[r²SCAN+U+rVV10] Rb3CrCl6 (R-3c): calculated lowest direct bandgap = 3.05 eV
[HSE06] C13H12ClCuN9S (Cmc21): calculated lowest direct bandgap = 3.10 eV
[HSE06] KBaBiUO7 (P21/m): calculated lowest direct bandgap = 3.21 eV, density ρ = 6.79 g/cc, energy above the convex hull of competing phases = 53 meV per atom
[HSE06] Li4Ca3Si2N6 (C2/m): calculated lowest direct bandgap = 3.60 eV
[HSE06] CoSbTe (P213): calculated lowest direct bandgap = 0.91 eV, calculated E_gap with SO coupling = 0.82 eV, calculated direct gap Eg,dir with spin-orbit coupling included = 0.88 eV
[HSE06] layered perovskite K2La2Ti3O10: calculated lowest direct bandgap = 3.76 eV, calculated E_gap with SO coupling = 3.58 eV [experimental value: band gap = 3.5 eV]
[HSE06] Ag2HgSiTe4 (I-4): calculated lowest direct bandgap = 1.17 eV, calculated E_gap with SO coupling = 0.90 eV
[HSE06] Gd2O2Te (I4/mmm): calculated lowest direct bandgap = 2.33 eV
[HSE06] SnB2O5 (P21/c): calculated lowest direct bandgap = 3.93 eV, density ρ = 5.43 g/cc
[GW (G0W0@r²SCAN)] Ba2ZrS4 (I4/mmm): calculated lowest direct bandgap = 1.97 eV, quasiparticle renormalization factor Z at the VBM = 0.74, CBM quasiparticle weight Z = 0.77, calculated E_gap with SO coupling = 1.77 eV, calculated direct gap Eg,dir with spin-orbit coupling included = 1.93 eV
[HSE06] PbTi3O7 (P21/m): calculated lowest direct bandgap = 3.79 eV, density ρ = 5.77 g/cc, energy above the convex hull of competing phases = -3 meV per atom [experimental value: density = 5790 kg/m³, or 5.79 g/cm³ (monoclinic)]
[HSE06] francium cerium chloride FrCeCl5 (Immm): calculated lowest direct bandgap = 2.95 eV, calculated E_gap with SO coupling = 2.79 eV, calculated direct gap Eg,dir with spin-orbit coupling included = 2.79 eV
[HSE06] TlIn3F10 (Pmma): calculated lowest direct bandgap = 5.00 eV, calculated E_gap with SO coupling = 5.00 eV, calculated direct gap Eg,dir with spin-orbit coupling included = 5.00 eV
[HSE06] Zn2AsI (I-42d): calculated lowest direct bandgap = 2.14 eV, calculated E_gap with SO coupling = 1.94 eV, density ρ = 4.94 g/cc, energy above the convex hull of competing phases = -3 meV per atom
[HSE06] cadmium tin fluoride CdSnF6 (R-3): calculated lowest direct bandgap = 6.25 eV
[HSE06] dipotassium triselenide (Immm): calculated lowest direct bandgap = 1.43 eV, calculated E_gap with SO coupling = 1.40 eV
[r²SCAN+U] potassium plutonium oxide K6PuO6 (R-3): calculated lowest direct bandgap = 1.46 eV
[HSE06] Cs2I4O11 (P1): calculated lowest direct bandgap = 4.24 eV, calculated E_gap with SO coupling = 4.15 eV, density ρ = 4.57 g/cc, energy above the convex hull of competing phases = 35 meV per atom
[HSE06] Tb(IO3)3 (P21/c) (remark: 4f levels left out): calculated lowest direct bandgap = 5.06 eV, calculated E_gap with SO coupling = 4.96 eV, calculated direct gap Eg,dir with spin-orbit coupling included = 4.97 eV
[HSE06+D3] W3SeS5 (Cmc21): calculated lowest direct bandgap = 1.74 eV, calculated E_gap with SO coupling = 1.17 eV, density ρ = 8.52 g/cc, energy above the convex hull of competing phases = 1 meV per atom
[HSE06] magnesium cadmium zinc telluride MgCd2ZnTe4 (I-4): calculated lowest direct bandgap = 2.05 eV, density ρ = 5.13 g/cc, energy above the convex hull of competing phases = 6 meV per atom
[r2SCAN] potassium technetium hydride K3TcH8 (I-42m): calculated lowest direct bandgap = 2.80 eV
[HSE06] potassium thallium neptunium bromide KTl2NpBr6 (P21/c): calculated lowest direct bandgap = 3.70 eV
[HSE06] RbNiU2S4 (Cmcm): calculated lowest direct bandgap = 0.64 eV